PET-MAD-S 1.6 (machine-learned potential) run on HfTiSi4 (No. 12) finished: cell volume V = 364.0 Å³, number of formula units Z = 4, volume per atom = 15.17 Å³
r2SCAN run on TaV2C2 (C2/m) finished: cell volume V = 336.3 Å³, number of formula units Z = 6
r²SCAN+D4 run on Sr2As (No. 139) finished: cell volume V = 390.3 Å³, number of formula units Z = 4
PBEsol run on Cd3Mg3Se2Te4 (No. 8) finished: cell volume V = 759.0 Å³, number of atoms in the cell = 24
r²SCANh run on Ba15SrSn8O32 (Cm) finished: cell volume V = 1816 Å³, number of atoms in the cell = 112
r2SCAN run on LaEu2Pt3Pb3 (No. 38) finished: cell volume V = 441.7 Å³, number of formula units Z = 2
LDA run on VH (Cccm) finished: cell volume V = 60.20 Å³, number of atoms in the cell = 8, volume per atom = 7.524 Å³
r2SCAN run on SmOs2B2 (No. 70) finished: cell volume V (Z = 8) = 594.4 Å³
revTPSS run on Pt finished: cell volume V (4 atoms) = 60.07 Å³
PET-OMat-S (machine-learned potential) run on LaIr3Ni2 (No. 191) finished: cell volume V = 99.13 Å³, number of formula units Z = 1
HISS run on FePdPtAu5 (Pmm2) (remark: not the ground state) finished: cell volume V = 132.2 Å³, number of atoms in the cell = 8, volume per atom = 16.52 Å³
r2SCAN run on SiS2 (No. 20) finished: cell volume V (24 atoms) = 576.5 Å³, volume per atom = 24.02 Å³
PET-OMAD-S (machine-learned potential) run on KAu5 (No. 191) finished: cell volume V = 124.2 Å³, number of atoms in the cell = 6
PBEsol run on tetragonal SrZrO3 (I4/mcm) finished: cell volume V = 274.0 Å³, number of formula units Z = 4, volume per atom = 13.70 Å³
PET-OMat-S (machine-learned potential) run on Mn4CoNi3Al4Si4 (No. 215) finished: cell volume V = 180.5 Å³, number of atoms in the cell = 16
r2SCAN run on Nb6Cr7 (R-3m) finished: cell volume V (hexagonal axes) = 576.8 Å³, number of atoms in the cell = 39, volume per atom = 14.79 Å³